DFT results

SrAgIn (space group Imm2) by PET-OMAD-S (machine-learned potential) -> unit cell volume (Z = 4) 319.4 Å³
rock salt ScS by r2SCAN meta-GGA -> cell volume (Z = 4) 142.0 Å³
RhRu<sub>2</sub>Ag (space group P3m1) by PW91 -> volume of the unit cell 59.28 Å³, number of formula units Z 1, volume per atom 14.82 Å³
Zr<sub>4</sub>GeSi (space group I422) by r2SCAN meta-GGA -> unit cell volume (12 atoms) 236.6 Å³, volume per atom 19.72 Å³